Simulation summary

Ag2ZnGeTe4 (I-4) by QSGW with the vertex => quasiparticle band gap from QSGW including vertex corrections 1.08 eV, minimum direct band gap from QSGW with vertex corrections 1.08 eV
SrBi2O6 (#162) by QSGW with the vertex => quasiparticle band gap from QSGW including vertex corrections 3.72 eV, minimum direct band gap from QSGW with vertex corrections 3.88 eV; vs lab value: band gap 1.93 eV (PbSb2O6 type)